With r²SCAN, we obtain for the F_O–La_Hf center in zircon-type HfSiO4 (remark: the host may rearrange around F_O–La_Hf(-2)) a transition level above valence band (0/-2) of 4.99 eV.